First-principles data

[r²SCAN+rVV10] LiGa(NH2)4 (P2_1/c): second-order elastic constant C46 = 0.3 GPa
[WC] Pt6CdAg3 (Pm), biaxially strained by +1.5% in the (010) plane: density of states N(E) averaged over approximately EF ± 0.2 eV = 0.643 states/eV per atom
[r²SCAN] ScZrFe2RuAl (Cmc21): average energy of a set of vacancies = 2.73 eV
[r²SCAN] Rh2Pt5 (C2/m): 4d-projected electron count per Rh site in the occupied bands = 8.2, occupied Rh 4d band center relative to the Fermi level = -2.78 eV, 5d-projected electron count per Pt site in the occupied bands = 8.9, occupied Pt 5d band center relative to the Fermi level = -3.56 eV
[r²SCAN] Ca2AuSn3 (Fmmm): Ca 3d partial density of states at the Fermi level per eV per Ca atom = 0.33, Au 5d partial density of states at the Fermi level per eV per Au atom = 0.060, Sn 5s partial density of states at the Fermi level per eV per Sn atom = 0.037, Sn 5p partial density of states at the Fermi level per eV per Sn atom = 0.28
[GGA-PBEsol] AuAlS2 (C2/c), biaxially strained by +0.75% in the (001) plane (remark: doubtful): average high-frequency dielectric constant = 9.168, static refractive index n(0) averaged over directions = 3.028
[r²SCAN] ThCrB4 (Pbam): mean interband ε″ (800–2500 nm) = 24
[r²SCAN] MgNi2Sn4 (R-3m) (remark: metallic, and in good metals electrons carry most of the heat): K/G = 1.82, vl = 4.32 km s⁻¹, transverse sound velocity = 2.43 km s⁻¹, average acoustic velocity = 2.70 km s⁻¹, Debye temperature TD = 294 K, minimum lattice thermal conductivity κ_min = 0.68 W m-1 K-1
[r²SCAN+rVV10] Cs2CaAt2I2 (I4/mmm): E_form = -1.7 eV atom⁻¹
[r²SCAN] InCmS3 (Pmc2_1): hole effective mass along the c axis = 1.4 m0, effective hole mass parallel to b = 2.3 m0, hole effective mass along the a axis = 2.4 m0
[vdW-DF3-opt1] Au3Sb2 (R-3m), (11-20) surface plane, t_film = 5.9 Å (remark: doubtful: it includes the strain energy of another functional's geometry): surface energy σ = 0.8 J m⁻²
[r²SCAN+U+rVV10] KLi2TiCl6 (P-1): energy above the convex hull = 10 meV per atom, ρ = 2.10 g/cc
[r²SCAN+rVV10] PtH2Cl6 (C2/c) (remark: without LO-TO splitting): top zone-centre optical mode = 2732 cm-1
[r²SCAN] ordered Ta0.5Nb0.5Pt (Cmmm): ρa(300 K) = 10 micro-ohm cm, electrical resistivity along the b axis at 300 K = 9.6 micro-ohm cm, ρc(300 K) = 10 micro-ohm cm
[r²SCAN+rVV10] LiLa2FeO6 (R-3), biaxially strained by -2% in the (11-20) plane (remark: not the ground state): magnetic moment = 0.3 μB per atom
[r²SCAN+rVV10] CsOsHCl6 (P-1): electron density-of-states effective mass = 7.5 m0, conduction band effective density of states Nc at 300 K = 5.2e+20 cm^-3, E(next same-spin CB) − E(lowest CB) = 0.12 eV, valence-band hole effective mass = 12 m0, mdh* = 10 m0, effective density of states in the valence band at 300 K = 8.3e+20 cm^-3
[r²SCAN] RbNi(CN)2Cl (I4/mmm): electron band mass = 6.80 m0
[r²SCAN] G-lanthanum disilicate (P2_1/c): average self-force constant of La = 186 N/m, average self-force constant of Si = 757 N/m, average self-force constant of O = 284 N/m
[r²SCAN + spin-orbit coupling] Bi3ScS6 (P2_1/m) (remark: The undoped crystal's own electrons and holes change the coefficient by 10 μV/K or more up to 10¹⁹ per cm³ at 900 K, and the second set's often at heavier doping and lower temperature too. Those values hang on the gap, and on giving electrons and holes the same relaxation time. r2SCAN usually makes a gap too narrow. HSE06 gives these bands a gap of 1.07 eV): intrinsic Seebeck coefficient along the direction of highest electrical conductivity at 600 K = -449 uV/K, intrinsic Seebeck coefficient along the direction of highest electrical conductivity at 900 K = -337 uV/K, Seebeck coefficient S of the undoped material at 600 K along the axis of second-highest conductivity = 75 uV/K, Seebeck coefficient S of the undoped material at 900 K along the axis of second-highest conductivity = 75 uV/K, thermoelectric power of the undoped crystal along its least conducting principal axis at 600 K = 115 uV/K, thermoelectric power of the undoped crystal along its least conducting principal axis at 900 K = 92 uV/K
[r²SCAN] AgMgInF6 (P4_2nm): ρ = 4.80 g/cc
[r²SCAN] Li2Sr3In (P-3m1): CIELAB lightness = 75, CIE a* = -5, CIELAB yellow-blue coordinate b* = -6, chroma C* = 8
[r²SCAN] Y5SiS4 (I4/m): dNN(Y–Si) = 2.77 Å, dNN(Y–S) = 2.78 Å
[HSE] α-quartz GeO2 (P3121): calculated VBM–CBM gap = 5.5 eV [measured: band gap = 6.6 eV (hexagonal, quartz type)]
[r²SCAN] Ca4InO5 (I4/m): ε2 at 0.5 eV excluding the intraband (Drude) term = 0.00, ε2 at 0.75 eV excluding the intraband (Drude) term = 0.00, ε2 at 1 eV excluding the intraband (Drude) term = 0.00, ε2 at 1.25 eV excluding the intraband (Drude) term = 0.00, ε2 at 1.5 eV excluding the intraband (Drude) term = 0.00, ε2 at 2 eV excluding the intraband (Drude) term = 0.00
[vdW-DF2] VMo2S5Se (P3m1): cell volume per atom = 20 Å^3/atom
[r²SCAN] Pd3Au4Zn2 (C2/m): unscreened Drude ħω_p = 5.84 eV, smallest principal Drude plasma energy ħω_p = 5.12 eV, Q_LSP (−ε′/ε″) at 633 nm = 0.47, solar absorptance αs (opaque) = 33 %, VLT (10 nm film) = 28 %, width of the hyperbolic region = 0.00 eV
[r²SCAN+rVV10] Ba2HBr2F (P-4m2): Ba root mean square displacement (1D RMSD) at 0 K = 0.039 Å, H root mean square displacement (1D RMSD) at 0 K = 0.145 Å, Br root mean square displacement (1D RMSD) at 0 K = 0.050 Å, F root mean square displacement (1D RMSD) at 0 K = 0.066 Å
[r²SCAN] MgIr2Zn3Ge2 (P3m1): real part of the dielectric constant at a wavelength of 633 nm = 5.7, imaginary part of the relative permittivity at 633 nm = 12
[r²SCAN] Y3Zn3Si2 (Cmcm): ρλ product along the least favorable axis = 37.7 ×10⁻¹⁶ Ω m²
[r²SCAN] Sr2InSnO6 (P2_1/c): magnitude of the O spin magnetic moment with spin-orbit coupling = 0.16 μ_B, net μ_spin (SOC) = 1.00 μB per formula unit
[r²SCAN] LaNiGa11 (C2/m): calculated VBM–CBM gap = 0.0 eV
[r²SCAN] ZrCo8Zn3 (P3m1): Zr 4d partial density of states at the Fermi level per eV per Zr atom = 0.55, Co 3d partial density of states at the Fermi level per eV per Co atom = 0.98, Zn 3d partial density of states at the Fermi level per eV per Zn atom = 0.014